Cs3LiTi7O16 (P1) by r2SCAN with HSE06 band edges (remark: only lower bounds) => n-type pinning energy below the conduction band minimum 0.00 eV
C14H12Ag2N8S2 (Aea2) by r2SCAN+rVV10 with HSE06 band edges (remark: only lower bounds) => n-type pinning energy below the conduction band minimum 0.44 eV
yavapaiite-type BaSn(PO4)2 by r2SCAN with HSE06 band edges (remark: only lower bounds) => n-type pinning energy below the conduction band minimum 1.10 eV
La3AgSiS7 (P6_3) by r2SCAN with HSE06 band edges (remark: only lower bounds) => n-type pinning energy below the conduction band minimum 0.89 eV